Simulation summary

compound, symmetry, theory, cell volume per atom [Å³/atom]
dolomite-type SrMg(CO3)2, -, DFT-r2SCAN, 11
Mg10Ge2Sb2Te3, C2, DFT-PBE, 29